DFT results

According to GGA-PBE, ordered ZnSe0.25Te0.75 in R3m, No. 160 has a volume of the conventional unit cell (hexagonal axes, 24 atoms) of 672.6 Å³.
According to GFN1-xTB (tight binding), zinc-blende InP in F-43m has a volume of the conventional unit cell of 213.4 Å³ and a number of formula units Z of 4.
According to r2SCAN+rVV10, Se2S7 in P3121 has a volume of the conventional unit cell (Z = 3) of 747.9 Å³.
According to r2SCAN meta-GGA, Tl2PaF7 (thallium protactinium fluoride) in C2/c, No. 15 has a volume of the conventional unit cell of 665.2 Å³ and a number of atoms in the cell of 40.
At the DFT-LDA level, CdHgSe2 (cadmium mercury selenide) in P3m1, No. 156 shows a volume of the conventional unit cell of 109.2 Å³ and a number of formula units Z of 1.
According to r2SCAN meta-GGA, Y2PbSnGe2 (yttrium lead tin germanide) in Pmmn, No. 59 has a volume of the conventional unit cell (Z = 2) of 298.1 Å³.
At the r2SCAN meta-GGA level, P10Si7Sr in P1, No. 1 shows a volume of the conventional unit cell (Z = 1) of 365.9 Å³.
At the SevenNet-0 (machine-learned potential) level, AlAs3Ga3P in Pmm2, No. 25 shows a volume of the conventional unit cell of 183.2 Å³ and a number of formula units Z of 1.
According to GFN1-xTB (tight binding), NbSi6C7 in R3m has a volume of the conventional unit cell (hexagonal axes, Z = 3) of 488.5 Å³ and a volume per atom of 11.63 Å³.
According to r2SCAN+rVV10, EuHgSn2P2 in P-3m1 has a volume of the conventional unit cell (6 atoms) of 153.3 Å³ and a volume per atom of 25.55 Å³.
At the GGA-PBEsol level, Br4I2Rb2Te in C2/m, No. 12 shows a volume of the conventional unit cell (18 atoms) of 671.9 Å³.
At the r2SCAN meta-GGA level, Pt9Si (platinum silicide) in Cmmm, No. 65 shows a volume of the conventional unit cell (20 atoms) of 313.2 Å³.